Tl₃ErI₆ (C2, monoclinic) by r2SCAN+rVV10 shifted to the HSE06 gap → refractive index at long wavelengths 2.20, electronic permittivity 4.85, refractive index at 589 nm 2.33, birefringence at long wavelengths 0.102, birefringence at 589 nm 0.131, Abbe number 13
TbBS3 (Pna21) by r2SCAN shifted to the HSE06 gap → refractive index at long wavelengths 2.48, electronic permittivity 6.14, refractive index at 589 nm 2.61, birefringence at long wavelengths 0.078, birefringence at 589 nm 0.086, Abbe number 14
ZnBeS₂ (Pmc2₁, orthorhombic) by r2SCAN shifted to the HSE06 gap → refractive index at long wavelengths 2.26, electronic permittivity 5.11, refractive index at 589 nm 2.33, birefringence at long wavelengths 0.035, birefringence at 589 nm 0.039, Abbe number 27
RbNa₂MoF₆ (Pnnm, orthorhombic) by r2SCAN+U shifted to the HSE06 gap → refractive index at long wavelengths 1.47, electronic permittivity 2.16, refractive index at 589 nm 1.48, birefringence at long wavelengths 0.011, birefringence at 589 nm 0.012, Abbe number 64